First-principles data

When HgMgS2 (P-4m2) (temperature: 300) is calculated with PBEsol, the phonon thermal conductivity κph in the best heat-conducting direction at room temperature (Boltzmann transport, PBEsol functional) is 3.12 W/mK, the κl,avg (300 K, isotopically pure, BTE, PBEsol) is 2.64 W/mK, the four-phonon scattering fraction for heat-carrying phonons at room temperature (BTE, PBEsol) is 33.5 %, the thermal-conductivity-weighted median phonon mean free path Λ50 at room temperature (Boltzmann transport, PBEsol) is 9.6 nm, the phonon thermal conductivity in the a direction at room temperature from the BTE with PBEsol force constants is 3.12 W/mK and the PBEsol phonon thermal conductivity in the b direction at room temperature from Boltzmann transport theory is 3.12 W/mK.